compound  symmetry  case  theory  remark  result
Y2RuAuAl4  Amm2  -  r²SCAN  -  ρλ along the worst axis 33.3 ×10⁻¹⁶ Ω m²
Pb2S3  P21/c  at 2 GPa  PET-OMat-S (machine-learned potential)  -  volume per atom 26.5 Å^3/atom
orthorhombic SiP  Cmc2_1  N dopant on a P site, 4a position (0, 0.11, 0.35), optimal growth conditions for forming this defect  r2SCAN+rVV10 with HSE06 band edges  -  defect formation enthalpy with the Fermi energy at midgap 1.48 eV
Hf4Sn2CN  P-3m1  -  r²SCAN  -  formation energy -0.96 eV/atom
GaN  -  Ta dopant on a Ga site, in the growth limit that most favours this defect  r2SCAN with HSE06 band edges  further charges may be stable  defect formation energy of the +2 charge state for E_F at the valence band edge -2.53 eV; defect formation energy of the +1 charge state for E_F at the valence band edge 0.25 eV
Amm2 BaTiO3(100) on I4/mmm SnF4(001)  -  -  r2SCAN+rVV10  -  work of separation 0.581 J/m^2; shortest nearest-neighbor distance across the interface 2.18 Å; potential step due to the interface dipole -0.780 eV
Mg2AgAu  P4/mmm  -  r²SCAN  -  volume per atom 17.7 Å^3/atom
Zn3WO5  P3  -  r²SCAN  -  volume per atom 11.3 Å^3/atom
NbPt  Pmma  -  GGA-PBEsol  -  N(E) within ~0.2 eV of E_F 0.838 states/eV per atom; mean carrier speed at the Fermi energy 4.210 10⁵ m/s; direction-averaged Drude plasma frequency 5.753 eV; direction-averaged ρλ 8.610 10⁻¹⁶ Ω m²
Sr2Mg6Si3  P-62m  -  r²SCAN  -  shear modulus of elasticity 31.6 GPa; elastic modulus 76.8 GPa; Poisson coefficient 0.22; crystallographic density D_x 2.50 g/cc; bulk modulus of elasticity 45.3 GPa; elastic anisotropy index Aᵁ 0.10
BaSr2CaS4  P2/m  -  r2SCAN+rVV10  -  shear modulus of elasticity 33.9 GPa; elastic modulus 84.0 GPa; Poisson coefficient 0.24; crystallographic density D_x 3.62 g/cc; bulk modulus of elasticity 53.6 GPa; elastic anisotropy index Aᵁ 0.61
Ir2Ge5  C2/c  -  r²SCAN  -  mean Bader basin volume V_Bader of Ir 20.3 Å^3; mean Bader basin volume V_Bader of Ge 15.5 Å^3
Y2O2(O2)  C2/m  vacancy on the Y sublattice  HSE  -  triple acceptor level (−2/−3) above E_v 1.89 eV; triple acceptor level (−2/−3) below E_c 3.85 eV
V4O5F7  P1  -  r2SCAN+U  -  stiffness coefficient c44 69.2 GPa; stiffness coefficient c55 73.7 GPa; stiffness coefficient c66 42.7 GPa; stiffness coefficient c14 -33.0 GPa; stiffness coefficient c15 3.6 GPa; stiffness coefficient c16 -0.4 GPa
Na3BiO4  P2/c  p-type conduction  r2SCAN with spin–orbit coupling  The holes are so heavy that they may hop rather than move in bands, which the calculation assumes  S at carrier concentration 1e+18 cm⁻³ and T = 900 K 866 μV K⁻¹; S at carrier concentration 1e+19 cm⁻³ and T = 900 K 672 μV K⁻¹; S at carrier concentration 1e+20 cm⁻³ and T = 900 K 473 μV K⁻¹; S at carrier concentration 1e+21 cm⁻³ and T = 900 K 276 μV K⁻¹
Zn2Si2SbAs3  C2  (001)-oriented surface  r2SCAN+rVV10  may be polar  γ_surf 1.00 J/m^2
CdI2-type HfSe2  -  -  rev-vdW-DF2  -  volume per atom 24.9 Å^3/atom
NbMo2  Cmcm  at 4 gigapascals  GGA-PBEsol  -  lowest optical-branch frequency at the BZ center (negative for an imaginary mode) 147.3 cm^-1
CaSbS2F  P4/nmm  -  r2SCAN+rVV10  -  formation energy -1.94 eV/atom
BaSnF4  Cmcm  -  r²SCAN  -  2p orbital population per F atom (occupied states) 5.7; centre of gravity of the occupied F 2p states with respect to the top of the valence band -3.16 eV
Nb4Mo3Ni  Pmmm  -  MACE-MPA-0 (machine-learned potential)  -  Voigt–Reuss–Hill shear modulus 70.23 GPa; Young's modulus (Voigt–Reuss–Hill average) 190.6 GPa; VRH Poisson's ratio 0.357; longitudinal wave velocity of the polycrystalline aggregate 5.902 km/s; polycrystalline transverse sound velocity 2.783 km/s; elastic Debye temperature θ_D 366.7 K
La2CuZnO6  R-3  -  HSE  -  computed single-spin-channel band gap 1.65 eV
Ta5Ir4Au  P4/mmm  -  r²SCAN  -  PDOS(E_F) of tantalum 5d orbitals per eV per atom of Ta 0.92; PDOS(E_F) of iridium 5d orbitals per eV per atom of Ir 0.37; PDOS(E_F) of gold 5d orbitals per eV per atom of Au 0.15
SiGe  P-3m1  -  GGA-PBEsol  -  volume per atom 21.2 Å^3/atom
RbGd(SO4)2·H2O  P21/c  -  r²SCAN  -  V_zz(Rb) 2.32 ×10²¹ V/m²; EFG asymmetry (Rb) 0.51; unsigned quadrupole coupling constant (QCC) of Rb 7.50 MHz; max. NQR freq. (Rb) 3.91 MHz; V_zz(Gd) -4.08 ×10²¹ V/m²; EFG asymmetry (Gd) 0.88
Ba6In2NF  Fm-3m  -  r2SCAN+rVV10  -  V_zz(Ba) -8.97 ×10²¹ V/m²; EFG asymmetry (Ba) 0.00; unsigned quadrupole coupling constant (QCC) of Ba 51.2 MHz; max. NQR freq. (Ba) 25.6 MHz; V_zz(In) 0.00 ×10²¹ V/m²; V_zz(N) 0.00 ×10²¹ V/m²
TlInF2  P4mm  -  HSE  -  computed min. direct gap 1.56 eV; computed band-gap energy (incl. SOC) 0.46 eV; computed direct gap E_g,dir with spin-orbit coupling included 1.22 eV
RbMnInI4  P21/m  -  r2SCAN+U+rVV10  -  ΔE_hull 34 meV/atom; crystallographic density D_x 4.38 g/cc; SOC-corrected formation energy -0.953 eV/atom
ThRu4B4  I4_1/acd  -  r²SCAN  -  DOS(E_F) 0.13 per eV per atom
SrAu(SeO3)2  C2/c  -  r²SCAN  -  slope of E_g versus pressure 2.1 meV/GPa; computed ∂E_g/∂(ln V) -0.08 eV; computed volume deformation potential of the minimum direct band gap -0.22 eV; logarithmic volume derivative of the magnetic moment -0.03; bulk modulus of elasticity 40.8 GPa
perovskite LuCrO3  -  -  HSE06 (on a learned potential's structures, which DFT didn't relax again where its forces were small, with any size correction from that potential's own relaxations, and in HSE06's lattice)  here with no correction for the supercell's size  HSE06 hybrid-functional 3D percolation barrier for oxygen vacancy hopping 1.17 eV
Ag2HgSiSe3S  Cm  -  r2SCAN and r2SCAN+rVV10  signs depend on the cell's orientation  electronic contribution to the electro-optic coefficient r11 4.12 pm/V; electronic contribution to the electro-optic coefficient r51 2.34 pm/V; electronic contribution to the electro-optic coefficient r13 2.29 pm/V; electronic contribution to the electro-optic coefficient r31 4.46 pm/V; electronic contribution to the electro-optic coefficient r53 4.32 pm/V; electronic contribution to the electro-optic coefficient r23 -1.56 pm/V